DFT results

Within r2SCANh, ZrGa24Si5O48 (space group P2/m) is found to have a net moment per formula unit of 0.00 μB.
Within r²SCAN, CoNbY (space group P4/nmm) (remark: the magnetic order is undecided) is found to have a net moment per formula unit of 0.49 μB.
Cu2PtRh (space group P4/mmm) was studied in r²SCAN (remark: another spin order may be lower), where its net moment per formula unit equals 1.44 μB.
Eu3InO (space group Pm-3m) was studied in WC (remark: other calculations of this phase find no net moment), where its net moment per formula unit equals 21.02 μB.
Mg3VSe4 (space group P-43m) was studied in PBEsol (remark: another spin order may be lower), where its net moment per formula unit equals 3.00 μB.
Within r2SCAN+D3, β-ZrNBr is found to have a net moment per formula unit of 0.00 μB.
Na5Nd4Ge4O16F (space group I-4) was studied in r²SCAN (remark: 4f moments left out), where its net moment per formula unit equals 0.00 μB.
Bi2CoMn4 (space group I4/mcm) was studied in r²SCAN, where its net moment per formula unit equals 16.33 μB.